When Na8Sb2Po (space group Immm, No. 71) is calculated with r2SCAN+rVV10, the calculated band gap is 0.73 eV.
We ran HSE06 on Sr4La4Al6WSiO24 (space group Cmmm, No. 65) and found that its calculated band gap is 3.48 eV.